Na₂BiCuCl₆ [#146], ion: Na, by: vacancy by the learned potential PET-MAD (on structures that it relaxed and DFT didn't) => vacancy-mediated Na migration barrier (MLIP) 0.54 eV, MLIP migration energy for three-dimensional vacancy-mediated Na diffusion 0.55 eV